At the r2SCAN meta-GGA level, tetragonal intermetallic Ti₆RhGa₅ (P4/mmm) shows a density of 6.63 g/cm³, an energy above competing phases of 35 meV/atom, a cohesive energy of 4.53 eV/atom and a states at Fermi level of 0.61 per eV per atom.
At the a learned potential level, Al₁₉.₉Si₁₆.₁Sr₆.₃O₃₆.₃N₂₁.₃ glass shows a density of 3.159 g/cm³, a number density of 78.459 atoms/nm³ and a mean coordination of the cations of 4.562.
According to r2SCAN meta-GGA, orthorhombic barium copper silicide BaCu₂Si (Pmmn) has a density of 5.750 g/cm³, a mean distance to the nearest neighbour of 2.615 Å, a lattice constant a of 4.198 Å, a lattice constant b of 6.625 Å, a lattice constant c of 6.075 Å and a mean distance from the Cu site to its 6 nearest neighbours of 2.459 Å.
According to r2SCAN meta-GGA, Zr3Sn2C2 (R-3m) has a density of 7.17 g/cm³, a cohesive energy of 6.27 eV/atom and a states at Fermi level of 0.27 per eV per atom.
According to r2SCAN+rVV10, Hf₁₆.₇Zr₁₀.₅Ba₉.₁O₆₃.₆ glass (remark: a learned potential made the glass) has a density of 6.89 g/cm³.
At the r2SCAN meta-GGA level, monoclinic titanium tantalum boride TiTa₄₄B₉₀ (C2/m) shows a density of 12.14 g/cm³, an energy above competing phases of 61 meV/atom, a cohesive energy of 7.45 eV/atom and a states at Fermi level of 0.30 per eV per atom.
According to r2SCAN meta-GGA, monoclinic lead gold oxide PbAu₃O₆ (C2/m) has a density of 10.07 g/cm³, an energy above competing phases of 50 meV/atom and a cohesive energy of 3.41 eV/atom.
According to r2SCAN meta-GGA, Fe9ZnSi2 (I4/mmm) has a density of 7.48 g/cm³.
At the HSE06 hybrid DFT level, monoclinic GaIn₃P₄O₁₆ (C2) shows a density of 5.842 g/cm³, a mean distance to the nearest neighbour of 1.724 Å, a lattice constant a of 9.051 Å, a lattice constant b of 10.78 Å, a lattice constant c of 6.227 Å and a β of the conventional cell of 132.0 °.
At the r2SCANh level, triclinic Ti₇NbC₁₆O₄₈ (P-1) shows a density of 2.73 g/cm³ and an energy above competing phases of 51 meV/atom.
According to r2SCAN+rVV10, orthorhombic SnZnSiO₅ (Pcca) has a density of 4.80 g/cm³, an energy above competing phases of 117 meV/atom and a cohesive energy of 5.22 eV/atom.
According to HSE06 hybrid DFT, monoclinic radium barium strontium selenide Ra₂BaSr₃Se₆ (Cm) has a density of 5.296 g/cm³, a mean distance to the nearest neighbour of 3.212 Å, a lattice constant a of 24.00 Å, a lattice constant b of 4.604 Å, a lattice constant c of 7.979 Å and a β of the conventional cell of 109.4 °.
At the r2SCAN meta-GGA level, monoclinic TiGe₂O₆ (C2/c) shows a density of 4.15 g/cm³, an energy above competing phases of 51 meV/atom and a cohesive energy of 5.55 eV/atom.
At the r2SCAN meta-GGA level, trigonal calcium iridium oxide CaIr₂O₆ (P-31m) shows a density of 7.46 g/cm³, an energy above competing phases of 15 meV/atom and a cohesive energy of 5.11 eV/atom.
At the r2SCAN+rVV10 level, amorphous Ti91Al9 oxide (remark: a learned potential made the glass) shows a density of 3.93 g/cm³.
According to r2SCAN+rVV10, germanium-antimony-tellurium-selenium glass (31 at.% Ge, 23 at.% Sb, 24 at.% Te and 22 at.% Se) (remark: a learned potential made the glass) has a density of 5.401 g/cm³, a Young's modulus of 25.583 GPa, a mean coordination of 2.910, a mean bond length of 2.666 Å and a formation energy of -0.009 eV/atom.
At the r2SCAN meta-GGA level, orthorhombic CoSeS (Pmn2₁) shows a density of 5.92 g/cm³, an energy above competing phases of 22 meV/atom, a cohesive energy of 3.77 eV/atom and a states at Fermi level of 0.28 per eV per atom.
According to r2SCAN meta-GGA, tetragonal radium bismuth oxide Ra₃Bi₄O₁₂ (P4/mmm) has a density of 8.82 g/cm³, an energy above competing phases of 25 meV/atom, a cohesive energy of 4.20 eV/atom and a states at Fermi level of 0.08 per eV per atom.
At the r2SCAN meta-GGA level, Zr4W3Re9 (Pm-3m) shows a density of 16.51 g/cm³, a cohesive energy of 7.32 eV/atom and a states at Fermi level of 0.439 per eV per atom.
According to r2SCAN meta-GGA, La2Ir3ZnP4 (P-4m2) has a density of 10 g/cm³.
According to rev-vdW-DF2, trigonal palladium thorium selenide PdThSe₂ (P3m1) has a density of 8.05 g/cm³ and an energy above competing phases of 114 meV/atom.
According to r2SCAN+rVV10, germanium-tellurium-sulfur glass (10 at.% Ge, 83 at.% Te and 7 at.% S) (remark: a learned potential made the glass) has a density of 5.44 g/cm³.
At the r2SCAN+U level, monoclinic nickel tungsten oxide shows a density of 7.91 g/cm³ and an energy above competing phases of -62 meV/atom.
According to r2SCAN meta-GGA, pyrochlore LHO (Fd-3m) has a density of 7.93 g/cm³, an energy above competing phases of -70 meV/atom and a cohesive energy of 7.53 eV/atom. In experiments on it, the density is 7.84 g/cm³ (pyrochlore).